Simulation summary

crystal	space group	method	remark	result
ErNi₂P₂ (erbium nickel phosphide)	I4/mmm, no. 139	DFT (r2SCAN)	-	unit-cell volume (Z = 2) 136.5 Å³
Pb₂Sn₂P₃ (lead tin phosphide)	R-3m, no. 166	r²SCAN+rVV10	-	volume of the unit cell (hexagonal axes) 508.2 Å³; number of atoms in the cell 21; volume per atom 24.20 Å³
C₁₀H₈BrN₃O₂	P2₁/m, no. 11	r²SCAN+D3(BJ)	-	unit cell volume 508.7 Å³; number of atoms in the cell 48
ordered In₀.₅Ga₀.₅P	Pmn2₁, no. 31	CHGNet 0.3.0 (machine-learned potential)	-	unit cell volume 184.3 Å³; number of atoms in the cell 8; volume per atom 23.04 Å³
MnNbP₂ (manganese niobium phosphide)	P-3m1, no. 164	DFT-PBE	-	conventional cell volume (Z = 1) 57.91 Å³
B1 BaS	-	PBEsol+D3(BJ)	-	unit-cell volume 247.2 Å³; number of atoms in the cell 8
Pt8Al	I4/mmm	DFT (r2SCAN)	-	unit cell volume 270.5 Å³; number of formula units Z 2; volume per atom 15.03 Å³
MoCo₉ intermetallic	P-6m2, no. 187	DFT-PBEsol	-	unit cell volume (10 atoms) 109.3 Å³
NaMoW2Se3	P21/m	DFT (r2SCAN)	-	unit cell volume 301.8 Å³; number of formula units Z 2
YRh₂Ga₂ intermetallic	P4/nmm, no. 129	PET-OMAD-S (machine-learned potential)	-	unit-cell volume 173.8 Å³; number of atoms in the cell 10
Y2CrAlO6	P4/mmm	CHGNet 0.3.0 (machine-learned potential)	not the ground state	volume of the conventional unit cell 108.6 Å³; number of atoms in the cell 10
ordered Hf₀.₂Ti₀.₈Zn	P4/mmm, no. 123	DFT-PBEsol	-	volume of the unit cell (10 atoms) 153.7 Å³
zinc-blende MgSe	F-43m, no. 216	hybrid DFT (HSE06)	-	cell volume V (Z = 4) 211.0 Å³
LiFeF₄ (lithium iron fluoride)	P2/c, no. 13	r²SCAN+U	-	unit-cell volume (12 atoms) 127.9 Å³
CoSnO₄ (cobalt tin oxide)	Cmcm, no. 63	r²SCAN+U+rVV10	-	cell volume (Z = 4) 303.8 Å³; volume per atom 12.66 Å³
InGaO₃ (indium gallium oxide)	C2/m, no. 12	MACE-MPA-0 (machine-learned potential)	-	unit cell volume 239.8 Å³; number of formula units Z 4
ZnAl₃TiN₅ (zinc aluminum titanium nitride)	P6₃mc, no. 186	DFT (r2SCAN)	-	volume of the unit cell 209.6 Å³; number of formula units Z 2
TaAu intermetallic	P4/mmm, no. 123	mBEEF	-	cell volume (Z = 1) 33.42 Å³
CdGePAs	Cc	DFT-PBEsol	-	unit cell volume (Z = 4) 376.1 Å³
AgAlGeS4	I-4	DFT (r2SCAN)	-	unit cell volume (Z = 2) 318.2 Å³
GdPtBi intermetallic	P4₂/mmc, no. 131	DFT-PBEsol	-	volume of the unit cell (6 atoms) 154.9 Å³
SrCAs₂	R-3m, no. 166	DFT-PBEsol	-	cell volume (hexagonal axes) 397.1 Å³; number of formula units Z 3
PbSiO₃	Amm2, no. 38	DFT (r2SCAN)	-	volume of the unit cell 127.4 Å³; number of atoms in the cell 10
Mg₈Ti₂CO₉	R-3m, no. 166	DFT (r2SCAN)	-	unit cell volume (hexagonal axes) 567.0 Å³; number of atoms in the cell 60; volume per atom 9.450 Å³
Mo₇Ag intermetallic	C2/m, no. 12	EAM (force field)	-	unit cell volume 255.5 Å³; number of atoms in the cell 16
CuNi₂AlTe₄ (copper nickel aluminum telluride)	I-4, no. 82	BEEF-vdW	-	unit cell volume 421.1 Å³; number of formula units Z 2
Na₂Cr₃GaO₈ (sodium chromium gallium oxide)	C2/c, no. 15	PBE+U	-	volume of the conventional unit cell (56 atoms) 647.4 Å³
RbIO₃	R3m, no. 160	DFT (r2SCAN)	-	cell volume V (hexagonal axes) 280.9 Å³; number of atoms in the cell 15; volume per atom 18.73 Å³
Ruddlesden–Popper K₂SrTa₂O₇	-	MACE-MPA-0 (machine-learned potential)	-	unit-cell volume 358.2 Å³; number of formula units Z 2
BiSbO₃	Pna2₁, no. 33	DFT (r2SCAN)	-	volume of the unit cell 354.6 Å³; number of atoms in the cell 20
PtRh₄Al₅ intermetallic	P4/m, no. 83	PET-OMat-S (machine-learned potential)	-	volume of the conventional unit cell 137.7 Å³; number of atoms in the cell 10
CaCd₂P₂ (calcium cadmium phosphide)	P-3m1, no. 164	hybrid DFT (HSE06)	-	cell volume (Z = 1) 112.3 Å³; volume per atom 22.46 Å³